Compound; Symmetry; System; Method; Remark; Result
SrB2O4; P2_1/c; -; HSE; -; calculated bandgap 8.03 eV
Rb2GeSi3O9; P63/m; electrons; r²SCAN with spin–orbit coupling; -; "S at carrier concentration 1e+18 cm⁻³ and T = 900 K -534 uV/K; S at carrier concentration 1e+19 cm⁻³ and T = 900 K -338 uV/K; S at carrier concentration 1e+20 cm⁻³ and T = 900 K -157 uV/K"
Rh2SbAs; Pmc21; -; r²SCAN; -; N(EF) 0.41 per eV per atom
CdInNpBr6; P-31c; -; r²SCAN+U; -; "principal component of the electric field gradient at the cadmium site -0.062 ×10²¹ V/m²; Cd-site field-gradient asymmetry parameter 0.00; principal component of the electric field gradient at the indium site -0.40 ×10²¹ V/m²; In-site field-gradient asymmetry parameter 0.00; absolute value of the nuclear quadrupole coupling constant of indium 7.51 MHz; highest In NQR frequency 1.25 MHz"
Al2Sn2O5; P21/c; -; r²SCAN+rVV10; -; V/N 13.0 Å³ per atom
La3Sc5O12; Ia-3d; -; r²SCAN; without LO-TO splitting; top zone-centre optical mode 715 1/cm
NaPbLaBr6; P-31c; -; r²SCAN+rVV10; -; "E_hull 68 meV atom⁻¹; cohesive energy of the solid 3.64 eV per atom; crystal density 4.55 g/cc; formation energy with SOC -1.672 eV per atom"
SrIrF6; C2/m; -; r²SCAN; -; Ir magnetic moment 0.51 μ_B
TiPdSb; Pnma; -; r²SCAN; -; V/N 18.4 Å³ per atom
Ba3B10O17Br2; C2/c; -; r²SCAN shifted to the HSE06 gap; -; "photon energy hν at the 1 per micron onset of direct absorption 6.02 eV; calculated offset of the absorption onset above the band gap 0.17 eV; photon energy hν at the 10 per micron onset of direct absorption 6.75 eV; direct-transition absorption coefficient α(589 nm) 0.00 per μm; η_max of an ideal 0.5 μm thick solar cell (direct transitions only) 0.0 %"
CaV4O10; P-1; temperature: 300; Boltzmann equation in r²SCAN+U; -; "r2SCAN+U average phonon linewidth-to-frequency ratio at 300 K 1.7 %; wave-like tunneling fraction of the lattice thermal conductivity at 300 K from the Boltzmann transport equation with r2SCAN+U 10.00 %"
MgSeO4; Cmcm; Cl substituting for O, site 8f at 0 0.24 0.04; r²SCAN with HSE06 band edges; -; "no. of unpaired electrons for defect charge +1 0.00; no. of unpaired electrons for defect charge 0 1; no. of unpaired electrons for defect charge -1 0.00"